Within revPBE, TiFe intermetallic [Pm-3m] is found to have a unit cell volume of 26.24 Å³, a number of atoms in the cell of 2 and a volume per atom of 13.12 Å³.
Within PET-OMat-S (machine-learned potential), Ag2HgGeSe3Te [Cm] is found to have a unit cell volume of 462.3 Å³, a number of formula units Z of 2 and a volume per atom of 28.89 Å³.